Simulation summary

monoclinic Bi₃AsTe₃ [P2₁/m] | HSE06 | computed smallest direct gap 0.50 eV
C4H3BrN2O [P21/c] | r2SCAN+rVV10 | energy above hull (E_hull) 261 meV per atom | crystal binding energy relative to isolated atoms 4.89 eV/atom | D_calc 2.36 g/cc
Ba(N3)2 [P21/m], holes | r2SCAN with spin–orbit coupling (remark: The holes are so heavy that they may hop rather than move in bands, which the calculation assumes) | highest power factor normalised by the relaxation time at 300 K 6.1 ×10¹⁰ W/(m K² s) | highest power factor normalised by the relaxation time at 600 K 11 ×10¹⁰ W/(m K² s) | highest power factor normalised by the relaxation time at 900 K 13 ×10¹⁰ W/(m K² s)
orthorhombic Y₂NiB₁₀ [Pbam] | r²SCAN | formation energy -0.57 eV/atom